Simulation summary

TlCmS2 (R-3m) was studied in HSE06, where its calculated smallest direct gap equals 2.32 eV and its calculated E_g (with SOC) equals 2.17 eV. Within HSE06, Zr3GeO8 (I-42m) is found to have a calculated smallest direct gap of 5.94 eV and a calculated E_g (with SOC) of 5.73 eV. Tl2Fe(SO4)2·6H2O (P21/c) was studied in HSE06, where its calculated smallest direct gap equals 3.88 eV and its calculated E_g (with SOC) equals 3.58 eV. Within HSE06, NpTeCl (Pmmn) is found to have a calculated smallest direct gap of 2.17 eV.